Simulation summary

Sr4Al6WO16 (No. 217) was studied in r²SCAN, where its electron effective mass equals 0.57 m_e.

Within r²SCAN, tetragonal perovskite BaPbO3 is found to have an electron effective mass of 0.36 m_e.

CsAlCr2O8 (C2/m) was studied in r²SCAN, where its electron effective mass equals 5.10 m_e.

Ba4Zr3O10 (No. 139) was studied in r²SCAN, where its electron effective mass equals 0.57 m_e.

Within GGA-PBEsol, ordered In0.4Al0.6N (No. 12) (+2% biaxial strain in (001), no Poisson relaxation) (remark: doubtful) is found to have an electron effective mass of 0.31 m_e.

Within r2SCAN+rVV10, RbSrVS4 (P21/m) is found to have an electron effective mass of 1.90 m_e.

Within DFT-LDA, TiAs2O6Br2 (No. 147) is found to have an electron effective mass of 0.99 m_e.

Ba6MgZnSe8 (R32) was studied in SG4, where its electron effective mass equals 0.79 m_e.